Calculated properties

GaAuCuMn (F-43m) by DFT-r2SCAN -> reflectivity (450 nm) 44 %, reflectivity (550 nm) 44 %, reflectivity (633 nm) 59 %, reflectivity (650 nm) 62 %
WSF4 (Pca21) by r2SCAN+U+rVV10 shifted to the HSE06 gap -> n∞ 1.87, ion-clamped dielectric constant 3.51, 589 nm refractive index 1.94, birefringence in the long-wavelength limit 0.254, 589 nm birefringence 0.303, Abbe number 17
InZnLa (P63mc) by rMS-RPBEl -> mean density of states in a window of roughly ±0.2 eV centred on EF 0.155 states/eV per atom
VCdI4 (C2/m) by HSE06+D3(BJ) -> me* 0.43 m0